Calculated properties

Task: estimate the r2SCAN with HSE06 band edges result for monoclinic ordered In<sub>0.125</sub>Ga<sub>0.875</sub>N in #8.
Answer: p-type doping limit above the VBM 0.04 eV and depth of the n-type pinning level below E<sub>C</sub> -1.12 eV

Q: What does r2SCAN+U give for monoclinic Bi<sub>2</sub>CoRhO<sub>6</sub> in #14?
A: The worst-axis ρ<sub>0λ</sub> is 96.4 ×10⁻¹⁶ Ω m² and the charge-current spin polarization P<sub>j</sub> is 98 %.

Task: estimate the r2SCAN and r2SCAN+rVV10 result for tetragonal CuZn<sub>2</sub>GaTe<sub>4</sub> in #121.
Answer: ordinary refractive index 3.077 and refractive index for light polarized along the c axis 3.047

Task: estimate the HISS result for a neutral In monovacancy (V<sub>In</sub>) in a sheet of InCrS<sub>3</sub> (simulation box of 20 atoms) (remark: doubtful).
Answer: electron affinity (EA) 6.66 eV

Q: What does r2SCAN give for rhombohedral Ag<sub>6</sub>NiF<sub>12</sub> in #148?
A: The calculated energy band gap is 0.00 eV.

Q: What does PBEsol give for monoclinic ordered Mg<sub>0.5</sub>Cd<sub>0.5</sub>HOF in #6?
A: The lowest Γ-point phonon frequency excluding acoustic modes (imaginary reported as negative) is 105.5 cm-1, the average high-frequency dielectric constant is 2.803 and the long-wavelength refractive index n<sub>∞</sub> averaged over polarisation directions is 1.674.

Q: What does r2SCAN give for monoclinic Ca<sub>5</sub>Zn<sub>4</sub> in #12?
A: The stiffness matrix element C<sub>11</sub> is 32.7 GPa, the stiffness matrix element C<sub>12</sub> is 32.1 GPa, the stiffness matrix element C<sub>13</sub> is 20.6 GPa, the stiffness matrix element C<sub>22</sub> is 37.9 GPa, the stiffness matrix element C<sub>23</sub> is 31.0 GPa and the stiffness matrix element C<sub>33</sub> is 43.5 GPa.

Q: What does r2SCAN give for tetragonal Ni<sub>2</sub>AuZn in #123?
A: The logarithmic volume derivative of the magnetic moment is 1.32 and the bulk modulus −V(∂P/∂V) is 178 GPa.

Q: What does r2SCAN+rVV10 give for monoclinic CuIn<sub>5</sub>Te<sub>8</sub> in #5?
A: The electron occupation of the 3d subshell per copper atom is 9.8, the centre of gravity of the occupied Cu 3d states with respect to the top of the valence band is -1.89 eV, the electron occupation of the 5s subshell per indium atom is 1.1, the centre of gravity of the occupied In 5s states with respect to the top of the valence band is -6.30 eV, the electron occupation of the 5p subshell per indium atom is 1.7 and the electron occupation of the 5s subshell per tellurium atom is 1.7.

Q: What does WC give for rhombohedral ordered In<sub>0.4</sub>Ga<sub>0.6</sub>P<sub>0.8</sub>As<sub>0.2</sub> in #160 (remark: doubtful: it includes the strain energy of another functional's geometry)?
A: The ΔH<sub>f</sub> is -0.26 eV/atom.

Task: estimate the r2SCAN result for tetragonal Hf<sub>2</sub>Nb<sub>2</sub>Au in #139.
Answer: mean ε2 over 800–2500 nm (interband only, no Drude term) 49

Q: What does PBEsol give for tetragonal LuAgTe<sub>2</sub> in #113?
A: The cell volume per atom is 27.1 Å³/atom.

Task: estimate the r2SCAN+U result for monoclinic Ni<sub>2</sub>InAlO<sub>5</sub> in #4.
Answer: cell volume per atom 10.6 Å³/atom

Task: estimate the r2SCAN result for the (111) face of orthorhombic Sr<sub>3</sub>Tl<sub>5</sub> in #63 (Sr termination above Sr and 2 Tl).
Answer: scalar surface stress ½ Tr f (positive if tensile) 0.8 N/m

Q: What does DD-RSH-CAM give for C incorporated on the As sublattice (C<sub>As</sub>) in tetragonal ZnGa<sub>2</sub>SiAs<sub>4</sub> in #121?
A: The ε(−/0) − E<sub>v</sub> is 0.02 eV and the E<sub>c</sub> − ε(−/0) is 1.77 eV.

Q: What does PET-OMat-S (machine-learned potential) give for rhombohedral AuAlSe<sub>2</sub> in #166?
A: The cell volume per atom is 23.7 Å³/atom.

Q: What does r2SCAN shifted to the HSE06 gap give for trigonal SrCaMgF<sub>6</sub> in #163?
A: The absorption threshold for vertical transitions at α = 1 μm⁻¹ is 9.16 eV, the calculated optical absorption onset relative to E<sub>g</sub> is 0.10 eV, the absorption threshold for vertical transitions at α = 10 μm⁻¹ is 9.72 eV, the α at 589 nm (direct transitions only) is 0.00 per μm and the ideal PCE at 0.5 μm absorber thickness (direct transitions only) is 0.0 %.

Task: estimate the r2SCAN result for a neutral C monovacancy (V<sub>C</sub>) in orthorhombic Hf<sub>3</sub>WC<sub>4</sub> in #65.
Answer: vacancy formation energy of the most electronegative element 0.37 eV and net magnetic moment of the vacancy supercell relative to the pristine supercell 0.00 Bohr magnetons

Q: What does r2SCAN+rVV10 give for orthorhombic Tl<sub>2</sub>PdBr<sub>3</sub>Cl in #38?
A: The calculated energy band gap is 0.70 eV.

Q: What does r2SCAN give for the (100) face of orthorhombic SrMgO<sub>2</sub> in #62 (Mg (out of SrMg) termination above half a plane of O, Sr (out of SrMg), O, O, SrMg, 2 O, SrMg and O)?
A: The change in distance of the outermost Mg atoms from the slab midplane on relaxation is -0.22 Å.

Task: estimate the r2SCAN+rVV10 result for RbTbS2 in R-3m (at 600 K).
Answer: Λ<sub>median</sub> of heat-carrying phonons 12 nm, median group velocity of heat-carrying phonons 2.1 km s⁻¹ and median relaxation time of heat-carrying phonons 5.8 ps

Q: What does r2SCAN give for cubic Sr<sub>26</sub>ScO<sub>27</sub> in #225?
A: The ΔH<sub>f</sub> is -2.97 eV/atom.

Q: What does r2SCAN give for monoclinic InIrSe<sub>3</sub> in #12?
A: The F<sub>vib</sub> including zero-point energy at 50 K is 28 meV/atom, the F<sub>vib</sub> including zero-point energy at 100 K is 24 meV/atom, the F<sub>vib</sub> including zero-point energy at 200 K is 3 meV/atom, the F<sub>vib</sub> including zero-point energy at 298 K is -29 meV/atom, the F<sub>vib</sub> including zero-point energy at 600 K is -171 meV/atom and the F<sub>vib</sub> including zero-point energy at 1000 K is -417 meV/atom.

Task: estimate the PBEsol result for NbPtZn in P-6m2.
Answer: bulk elastic modulus 214 GPa

Task: estimate the r2SCAN result for the (101) face of tetragonal FeIr<sub>4</sub> in #87 (half a plane of Fe termination above Ir).
Answer: change in distance of the outermost Fe atoms from the slab midplane on relaxation -0.20 Å

Q: What does r2SCAN give for ScAuSi in P21/m?
A: The Fermi-level density of states is 0.14 per eV per atom.

Q: What does r2SCAN+rVV10 give for tetragonal CeP<sub>2</sub>S<sub>6</sub> in #84?
A: The E<sub>hull</sub> is 21 meV/atom, the atomization energy per atom is 4.22 eV/atom and the volumetric mass density is 2.87 g/cm^3.

Task: estimate the r2SCAN + SOC result for 1T-hafnium disulfide (remark: The undoped crystal's own electrons and holes change the coefficient by 10 μV/K or more up to 10¹⁸ per cm³ at 900 K, and the second set's often at heavier doping and lower temperature too. Those values hang on the gap, and on giving electrons and holes the same relaxation time. r2SCAN usually makes a gap too narrow. HSE06 gives these bands a gap of 1.84 eV).
Answer: S (undoped, 900 K) -125 uV/K

Q: What does r2SCAN+rVV10 give for orthorhombic ordered CeOBr<sub>0.75</sub>Cl<sub>0.25</sub> in #38?
A: The Ce–O nearest-neighbor distance is 2.35 Å, the Ce–Cl nearest-neighbor distance is 3.15 Å and the Ce–Br nearest-neighbor distance is 3.22 Å.

Task: estimate the r2SCAN result for rhombohedral LiVO<sub>3</sub> (lithium metavanadate) in #161.
Answer: cell volume per atom 9.4 Å³/atom

Q: What does r2SCAN+rVV10 give for hexagonal MnMoS<sub>4</sub> (manganese tetrathiomolybdate) in #187?
A: The electric field gradient (EFG) V<sub>zz</sub> at manganese nuclei is 2.39 ×10²¹ V/m², the (V<sub>xx</sub> − V<sub>yy</sub>)/V<sub>zz</sub> at the Mn site is 0.54, the magnitude of e²qQ/h at the Mn site is 19.1 MHz, the maximum manganese nuclear quadrupole resonance (NQR) frequency is 5.45 MHz, the electric field gradient (EFG) V<sub>zz</sub> at molybdenum nuclei is -7.88 ×10²¹ V/m² and the (V<sub>xx</sub> − V<sub>yy</sub>)/V<sub>zz</sub> at the Mo site is 0.07.

Task: estimate the HSE06 result for Ho on Ca's site in CaSi(BO3)2 in R-3 (remark: further charges may be stable; 4f levels left out).
Answer: ε(−/+) − E<sub>v</sub> 6.75 eV, E<sub>c</sub> − ε(−/+) 1.10 eV, ε(2−/−) − E<sub>v</sub> 7.30 eV, E<sub>c</sub> − ε(2−/−) 0.55 eV, ε(3−/2−) − E<sub>v</sub> 7.34 eV and E<sub>c</sub> − ε(3−/2−) 0.51 eV